Simulation summary

We ran a dielectric-dependent hybrid with spin–orbit coupling on the SrTiO₃–La₀.₅Bi₀.₅Sc₀.₅Lu₀.₅O₃ heterointerface on BaTiO₃(001) (remark: this method failed a lab check: barrier for electrons) and found that its band offset CBM(La₀.₅Bi₀.₅Sc₀.₅Lu₀.₅O₃) − CBM(SrTiO₃) is 1.083 eV.
We ran HSE06 with spin–orbit coupling on AlAs/AlAs0.5625P0.4375 on GaAs(001) and found that its band offset CBM(AlAs₀.₅₆₂₅P₀.₄₃₇₅) − CBM(AlAs) is -0.210 eV, its band offset VBM(AlAs) − VBM(AlAs₀.₅₆₂₅P₀.₄₃₇₅) is 0.152 eV, its calculated band gap of AlAs is 1.971 eV and its calculated band gap of AlAs₀.₅₆₂₅P₀.₄₃₇₅ is 1.914 eV.
When the GaAs₀.₃₇₅P₀.₁₈₇₅Sb₀.₄₃₇₅–Zn₀.₄₃₇₅Cd₀.₁₈₇₅Mg₀.₃₇₅Se heterointerface on InP(110) is calculated with HSE06 with spin–orbit coupling (remark: this method failed a lab check: barrier for electrons), the band offset CBM(Zn₀.₄₃₇₅Cd₀.₁₈₇₅Mg₀.₃₇₅Se) − CBM(GaAs₀.₃₇₅P₀.₁₈₇₅Sb₀.₄₃₇₅) is 0.018 eV.
We ran HSE06 with spin–orbit coupling on the GaN–Al₀.₅₆₂₅Ga₀.₄₃₇₅N heterointerface on Al₀.₅₆₂₅Ga₀.₄₃₇₅N(101̄0) and found that its band offset CBM(Al₀.₅₆₂₅Ga₀.₄₃₇₅N) − CBM(GaN) is 0.591 eV, its calculated band gap of GaN is 3.39 eV and its calculated band gap of Al₀.₅₆₂₅Ga₀.₄₃₇₅N is 4.48 eV.
When the Si₀.₃₄₃₇₅Ge₀.₅₃₁₂₅Sn₀.₁₂₅–Ge heterointerface on Ge(110) is calculated with HSE06 with spin–orbit coupling, the band offset CBM(Ge) − CBM(Si₀.₃₄₃₇₅Ge₀.₅₃₁₂₅Sn₀.₁₂₅) is 0.057 eV, the band offset VBM(Si₀.₃₄₃₇₅Ge₀.₅₃₁₂₅Sn₀.₁₂₅) − VBM(Ge) is -0.095 eV, the calculated band gap of Si₀.₃₄₃₇₅Ge₀.₅₃₁₂₅Sn₀.₁₂₅ is 0.754 eV and the calculated band gap of Ge is 0.716 eV.
We ran a dielectric-dependent hybrid with spin–orbit coupling on the NaNbO₃–AgTaO₃ heterointerface on LaAl₀.₅Sc₀.₅O₃(001) (remark: this method failed a lab check: barrier for electrons) and found that its band offset CBM(AgTaO₃) − CBM(NaNbO₃) is 0.553 eV.
We ran HSE06 with spin–orbit coupling on the Al₀.₀₆₂₅Ga₀.₉₃₇₅As₀.₀₆₂₅Sb₀.₉₃₇₅–Al₀.₄₃₇₅Ga₀.₅₆₂₅Sb heterointerface on GaSb(001) and found that its band offset CBM(Al₀.₄₃₇₅Ga₀.₅₆₂₅Sb) − CBM(Al₀.₀₆₂₅Ga₀.₉₃₇₅As₀.₀₆₂₅Sb₀.₉₃₇₅) is 0.416 eV, its band offset VBM(Al₀.₀₆₂₅Ga₀.₉₃₇₅As₀.₀₆₂₅Sb₀.₉₃₇₅) − VBM(Al₀.₄₃₇₅Ga₀.₅₆₂₅Sb) is 0.141 eV, its calculated band gap of Al₀.₀₆₂₅Ga₀.₉₃₇₅As₀.₀₆₂₅Sb₀.₉₃₇₅ is 0.563 eV and its calculated band gap of Al₀.₄₃₇₅Ga₀.₅₆₂₅Sb is 1.120 eV.
We ran HSE06 with spin–orbit coupling on the Al₀.₈₁₂₅Ga₀.₁₈₇₅As–Si₀.₀₉₃₇₅Ge₀.₉₀₆₂₅ heterointerface on Ge(110) (remark: this method failed a lab check: barrier for electrons) and found that its band offset CBM(Si₀.₀₉₃₇₅Ge₀.₉₀₆₂₅) − CBM(Al₀.₈₁₂₅Ga₀.₁₈₇₅As) is -0.124 eV.
We ran HSE06 with spin–orbit coupling on the Ge–AlAs₀.₃₇₅P₀.₆₂₅ heterointerface on Ge(110) (remark: this method failed a lab check: barrier for electrons) and found that its band offset CBM(AlAs₀.₃₇₅P₀.₆₂₅) − CBM(Ge) is -0.166 eV.
We ran HSE06 with spin–orbit coupling on the In₀.₄₃₇₅Ga₀.₅₆₂₅As–GaAs₀.₇₅Sb₀.₂₅ heterointerface on In₀.₃₇₅Al₀.₆₂₅As(001) and found that its band offset CBM(GaAs₀.₇₅Sb₀.₂₅) − CBM(In₀.₄₃₇₅Ga₀.₅₆₂₅As) is 0.277 eV, its band offset VBM(In₀.₄₃₇₅Ga₀.₅₆₂₅As) − VBM(GaAs₀.₇₅Sb₀.₂₅) is -0.254 eV, its calculated band gap of In₀.₄₃₇₅Ga₀.₅₆₂₅As is 0.719 eV and its calculated band gap of GaAs₀.₇₅Sb₀.₂₅ is 0.742 eV.
We ran a dielectric-dependent hybrid with spin–orbit coupling on the SrHfO₃–Ba₀.₅Pb₀.₅HfO₃ heterointerface on BaSnO₃(001) (remark: this method failed a lab check: barrier for electrons) and found that its band offset CBM(Ba₀.₅Pb₀.₅HfO₃) − CBM(SrHfO₃) is -0.876 eV.
When the Ba₀.₅Pb₀.₅Zr₀.₅Sn₀.₅O₃–BaZrO₃ heterointerface on Ba₀.₅Pb₀.₅Zr₀.₅Sn₀.₅O₃(001) is calculated with a dielectric-dependent hybrid with spin–orbit coupling (remark: this method failed a lab check: barrier for electrons), the band offset CBM(BaZrO₃) − CBM(Ba₀.₅Pb₀.₅Zr₀.₅Sn₀.₅O₃) is 0.157 eV.
When the In₀.₃₇₅Al₀.₅Ga₀.₁₂₅As–Al₀.₀₆₂₅Ga₀.₉₃₇₅As₀.₁₈₇₅P₀.₈₁₂₅ heterointerface on GaAs(001) is calculated with HSE06 with spin–orbit coupling, the band offset CBM(Al₀.₀₆₂₅Ga₀.₉₃₇₅As₀.₁₈₇₅P₀.₈₁₂₅) − CBM(In₀.₃₇₅Al₀.₅Ga₀.₁₂₅As) is -0.0558 eV, the band offset VBM(In₀.₃₇₅Al₀.₅Ga₀.₁₂₅As) − VBM(Al₀.₀₆₂₅Ga₀.₉₃₇₅As₀.₁₈₇₅P₀.₈₁₂₅) is 0.129 eV, the calculated band gap of In₀.₃₇₅Al₀.₅Ga₀.₁₂₅As is 1.58 eV and the calculated band gap of Al₀.₀₆₂₅Ga₀.₉₃₇₅As₀.₁₈₇₅P₀.₈₁₂₅ is 1.66 eV.
When BaTiO3/Sr0.5Pb0.5Hf0.75Ti0.25O3 on Sr0.5Pb0.5Hf0.75Ti0.25O3(001) is calculated with a dielectric-dependent hybrid with spin–orbit coupling (remark: this method failed a lab check: barrier for electrons), the band offset CBM(Sr₀.₅Pb₀.₅Hf₀.₇₅Ti₀.₂₅O₃) − CBM(BaTiO₃) is 0.953 eV.
When the CdS₀.₅₆₂₅Se₀.₄₃₇₅–In₀.₂₅Ga₀.₇₅Sb heterointerface on GaSb(110) is calculated with HSE06 with spin–orbit coupling (remark: this method failed a lab check: barrier for electrons), the band offset CBM(In₀.₂₅Ga₀.₇₅Sb) − CBM(CdS₀.₅₆₂₅Se₀.₄₃₇₅) is 0.625 eV.
We ran HSE06 with spin–orbit coupling on the Ge–In₀.₃₁₂₅Ga₀.₆₈₇₅As₀.₆₂₅P₀.₃₇₅ heterointerface on GaAs(110) (remark: this method failed a lab check: barrier for electrons) and found that its band offset CBM(In₀.₃₁₂₅Ga₀.₆₈₇₅As₀.₆₂₅P₀.₃₇₅) − CBM(Ge) is 0.00649 eV.
We ran HSE06 with spin–orbit coupling on the AlAs₀.₅₆₂₅P₀.₄₃₇₅–AlAs heterointerface on AlAs₀.₅₆₂₅P₀.₄₃₇₅(001) and found that its band offset CBM(AlAs) − CBM(AlAs₀.₅₆₂₅P₀.₄₃₇₅) is 0.0748 eV, its band offset VBM(AlAs₀.₅₆₂₅P₀.₄₃₇₅) − VBM(AlAs) is -0.256 eV, its calculated band gap of AlAs₀.₅₆₂₅P₀.₄₃₇₅ is 2.04 eV and its calculated band gap of AlAs is 1.86 eV.
When the Al₀.₁₈₇₅Ga₀.₈₁₂₅As–In₀.₁₂₅Ga₀.₈₇₅As heterointerface on GaAs(001) is calculated with HSE06 with spin–orbit coupling, the band offset CBM(In₀.₁₂₅Ga₀.₈₇₅As) − CBM(Al₀.₁₈₇₅Ga₀.₈₁₂₅As) is -0.274 eV, the band offset VBM(Al₀.₁₈₇₅Ga₀.₈₁₂₅As) − VBM(In₀.₁₂₅Ga₀.₈₇₅As) is -0.171 eV, the calculated band gap of Al₀.₁₈₇₅Ga₀.₈₁₂₅As is 1.53 eV and the calculated band gap of In₀.₁₂₅Ga₀.₈₇₅As is 1.09 eV.
We ran HSE06 with spin–orbit coupling on the In₀.₃₁₂₅Ga₀.₆₈₇₅As–In₀.₅₆₂₅Ga₀.₄₃₇₅As heterointerface on InP(001) and found that its band offset CBM(In₀.₅₆₂₅Ga₀.₄₃₇₅As) − CBM(In₀.₃₁₂₅Ga₀.₆₈₇₅As) is -0.046 eV, its band offset VBM(In₀.₃₁₂₅Ga₀.₆₈₇₅As) − VBM(In₀.₅₆₂₅Ga₀.₄₃₇₅As) is 0.058 eV, its calculated band gap of In₀.₃₁₂₅Ga₀.₆₈₇₅As is 0.589 eV and its calculated band gap of In₀.₅₆₂₅Ga₀.₄₃₇₅As is 0.601 eV.
When the MgSe₀.₀₆₂₅Te₀.₉₃₇₅–CdS₀.₀₆₂₅Te₀.₉₃₇₅ heterointerface on MgTe(001) is calculated with HSE06 with spin–orbit coupling, the band offset CBM(CdS₀.₀₆₂₅Te₀.₉₃₇₅) − CBM(MgSe₀.₀₆₂₅Te₀.₉₃₇₅) is -1.009 eV, the band offset VBM(MgSe₀.₀₆₂₅Te₀.₉₃₇₅) − VBM(CdS₀.₀₆₂₅Te₀.₉₃₇₅) is -0.696 eV, the calculated band gap of MgSe₀.₀₆₂₅Te₀.₉₃₇₅ is 2.895 eV and the calculated band gap of CdS₀.₀₆₂₅Te₀.₉₃₇₅ is 1.189 eV.
When the GaSb–AlSb heterointerface on InAs₀.₉₃₇₅Sb₀.₀₆₂₅(110) is calculated with HSE06 with spin–orbit coupling, the band offset CBM(AlSb) − CBM(GaSb) is 0.442 eV, the band offset VBM(GaSb) − VBM(AlSb) is 0.427 eV, the calculated band gap of GaSb is 0.576 eV and the calculated band gap of AlSb is 1.44 eV. Experiment gives the interface of GaSb with AlSb a conduction band offset of 0.487 eV (AlSb's edge is the higher, 300 K) and a valence band offset of 0.4 eV (in size).
When In0.4375Al0.5625As0.75Sb0.25/In0.375Al0.3125Ga0.3125As on AlP0.375Sb0.625(110) is calculated with HSE06 with spin–orbit coupling, the band offset CBM(In₀.₃₇₅Al₀.₃₁₂₅Ga₀.₃₁₂₅As) − CBM(In₀.₄₃₇₅Al₀.₅₆₂₅As₀.₇₅Sb₀.₂₅) is -0.414 eV, the band offset VBM(In₀.₄₃₇₅Al₀.₅₆₂₅As₀.₇₅Sb₀.₂₅) − VBM(In₀.₃₇₅Al₀.₃₁₂₅Ga₀.₃₁₂₅As) is 0.190 eV, the calculated band gap of In₀.₄₃₇₅Al₀.₅₆₂₅As₀.₇₅Sb₀.₂₅ is 1.253 eV and the calculated band gap of In₀.₃₇₅Al₀.₃₁₂₅Ga₀.₃₁₂₅As is 1.030 eV.
When the ZnS₀.₁₂₅Te₀.₈₇₅–MgSe₀.₆₈₇₅Te₀.₃₁₂₅ heterointerface on GaSb(110) is calculated with HSE06 with spin–orbit coupling, the band offset CBM(MgSe₀.₆₈₇₅Te₀.₃₁₂₅) − CBM(ZnS₀.₁₂₅Te₀.₈₇₅) is 0.065 eV, the band offset VBM(ZnS₀.₁₂₅Te₀.₈₇₅) − VBM(MgSe₀.₆₈₇₅Te₀.₃₁₂₅) is 1.054 eV, the calculated band gap of ZnS₀.₁₂₅Te₀.₈₇₅ is 1.704 eV and the calculated band gap of MgSe₀.₆₈₇₅Te₀.₃₁₂₅ is 2.824 eV.
We ran HSE06 with spin–orbit coupling on the Si₀.₄₃₇₅Ge₀.₅₆₂₅–Si₀.₉₆₈₇₅Ge₀.₀₃₁₂₅ heterointerface on Si(001) and found that its band offset CBM(Si₀.₉₆₈₇₅Ge₀.₀₃₁₂₅) − CBM(Si₀.₄₃₇₅Ge₀.₅₆₂₅) is -0.189 eV, its band offset VBM(Si₀.₄₃₇₅Ge₀.₅₆₂₅) − VBM(Si₀.₉₆₈₇₅Ge₀.₀₃₁₂₅) is 0.553 eV, its calculated band gap of Si₀.₄₃₇₅Ge₀.₅₆₂₅ is 0.733 eV and its calculated band gap of Si₀.₉₆₈₇₅Ge₀.₀₃₁₂₅ is 1.097 eV.